HfTe5, sheet / HSE06 (remark: doubtful) / conduction band minimum below the vacuum level: 4.28 eV
WMo₂Se₄Te₂ (Cm), nanosheet, 1 layer thick / HSE06+D3(BJ) (remark: doubtful) / conduction band minimum below the vacuum level: 3.98 eV
(101̄2) TbAl₃Cl₁₂ surface (P3₁12), top layer Cl, then Cl and 2 Cl, from the bulk band edges / HSE06 (remark: 4f levels left out) / conduction band minimum below the vacuum level: 3.20 eV
(001) YCuOSe surface (P4/nmm), top layer half a layer of Cu, then Se, from the bulk band edges / HSE06 / conduction band minimum below the vacuum level: 3.24 eV
krieselite (Al₂GeO₄F₂), (110) face, top layer half a layer of O, then Al, O, O, GeF₂, AlO, AlO, GeF₂, O, O, Al and 2 O, from the bulk band edges / r2SCAN / conduction band minimum below the vacuum level: 3.09 eV
HfSSe, nanosheet, two monolayers stacked with a 180° twist, selenium above hafnium / rev-vdW-DF2 (remark: doubtful) / conduction band minimum below the vacuum level: 5.18 eV
(102̄) C₅H₁₀ErNO₈ surface (P2₁), top layer H (out of HO), then H, O (out of 3 O), H₂N (out of H₄NO), half a layer of C, CH, H, H (out of CHO), O (out of HO₂), HO (out of HO₂), CO (out of CHO), half a layer of C, H₂O (out of H₄NO), 2 O (out of 3 O), Er, C, O (out of HO) and HO, from the bulk band edges / r²SCAN+rVV10 (remark: 4f levels left out) / conduction band minimum below the vacuum level: 1.65 eV
(001) BaAl₂O₄ surface (P2₁2₁2₁), top layer Ba₂O₂, then Al₂O₃, from the bulk band edges / r2SCAN / conduction band minimum below the vacuum level: 0.37 eV
SnTeS₄ (P2/m), nanosheet, number of layers: 2 / r²SCAN+D3(BJ)-ATM / conduction band minimum below the vacuum level: 5.14 eV
(0001) Gd₂(C₃H₂O₆)₃·6H₂O surface (R32), top layer 3 H, then 3 H, 3 O and Gd, from the bulk band edges / r²SCAN+rVV10 / conduction band minimum below the vacuum level: 1.93 eV
(011) Ba₃B₂N₄ surface (P2₁2₁2₁), top layer half a layer of Ba₂N₂, then Ba, from the bulk band edges / r2SCAN / conduction band minimum below the vacuum level: 0.12 eV
(102̄) SbAs₃Te₆ surface (P2₁/m), top layer Te, then SbTe, from the bulk band edges / r²SCAN+rVV10 / conduction band minimum below the vacuum level: 4.32 eV
(001) MnP₂O₆ surface (C2/c), top layer 2 O, then O and P, from the bulk band edges / HSE06 / conduction band minimum below the vacuum level: 2.43 eV
Al4PAs3 (P3m1), (11-20) surface, 4.0 Å film / SCAN+rVV10 / conduction band minimum below the vacuum level: 3.67 eV
(101̄0) CaSb surface (P6₃/mmc), 8.2 Å thin film / HISS / conduction band minimum below the vacuum level: 2.85 eV
(010) Ba₄Sb₂SiSe₁₁ surface (Cmc2₁), top layer Se, then Se, from the bulk band edges / r²SCAN+rVV10 / conduction band minimum below the vacuum level: 3.70 eV
(100) ordered In₀.₇₅Ga₀.₂₅Sb surface (P4̄3m), top layer half a layer of In, then 2 Sb, from the bulk band edges / r²SCAN+rVV10 / conduction band minimum below the vacuum level: 4.31 eV
BaMn3(P2O7)2 (P21/c), (010) surface, ending in O (out of MnO3) over PO, O, MnO2 (out of MnO3) and O, from the bulk band edges / HSE06 / conduction band minimum below the vacuum level: 3.07 eV
MnAl2Te4 (I-42m), (101) surface, ending in Te over Al, from the bulk band edges / r²SCAN+rVV10 / conduction band minimum below the vacuum level: 4.37 eV
(010) Ag₃SnP₇ surface (P2₁/m), top layer Ag, then 2 P, from the bulk band edges / HSE06 / conduction band minimum below the vacuum level: 4.18 eV
(001) BaY₂PtO₅ surface (P4/mbm), top layer half a layer of O, then BaPt, from the bulk band edges / r2SCAN / conduction band minimum below the vacuum level: 1.45 eV
Sr5Zr3F22 (P21212), (010) surface, ending in F (out of 4 F) over SrZrF, 3 F (out of 4 F), 5 F, F, Sr3Zr, F, 5 F, 4 F, SrZrF, SrZrF, 4 F and 5 F, from the bulk band edges / r2SCAN / conduction band minimum below the vacuum level: 2.82 eV
(132) HgZn₂S₃ surface (Fdd2), top layer HgZn₂S₃, then HgZn₂S₃, from the bulk band edges / HSE06 / conduction band minimum below the vacuum level: 4.43 eV
(010) LaYO₄ surface (Cm), 7.9 Å thin film / HSE06 / conduction band minimum below the vacuum level: 0.88 eV